DFT results

## vanadium tungsten fluoride VWF6 (R-3)
r2SCAN+U results
nearest neighbours (W–F): 1.99 Å
nearest neighbours (V–F): 2.05 Å

## C6H22CuN4O8 (P-1)
r2SCAN+rVV10 results
nearest neighbours (H–O): 0.98 Å
nearest neighbours (N–H): 1.02 Å
nearest neighbours (H–C): 1.09 Å
nearest neighbours (C–O): 1.25 Å
nearest neighbours (N–Cu): 2.01 Å

## Mg5Ag2Ga2 (C2/m)
r²SCAN results
nearest neighbours (Ga–Ga): 2.62 Å
nearest neighbours (Mg–Ga): 2.78 Å
nearest neighbours (Ag–Ga): 2.79 Å
nearest neighbours (Mg–Mg): 2.95 Å

## rubidium silver cerium chloride Rb3Ag2CeCl9 (P-3m1)
r2SCAN+rVV10 results
nearest neighbours (Ag–Cl): 2.59 Å
nearest neighbours (Ce–Cl): 2.63 Å
nearest neighbours (Rb–Cl): 3.32 Å

## Ti3Ni4 intermetallic (R-3)
r²SCAN results
nearest neighbours (Ti–Ni): 2.42 Å
nearest neighbours (Ni–Ni): 2.50 Å

## NpMn3O6F2 (C2/m)
r2SCAN+U results
nearest neighbours (Mn–O): 1.93 Å
nearest neighbours (Np–O): 2.05 Å
nearest neighbours (Mn–F): 2.14 Å

## BaHfAs2O8 (P-3)
r²SCAN results
nearest neighbours (As–O): 1.65 Å
nearest neighbours (Hf–O): 2.06 Å
nearest neighbours (Ba–O): 3.03 Å

## CoPdPt intermetallic (C2/m)
r²SCAN results
nearest neighbours (Co–Co): 2.60 Å
nearest neighbours (Co–Pt): 2.63 Å
nearest neighbours (Co–Pd): 2.67 Å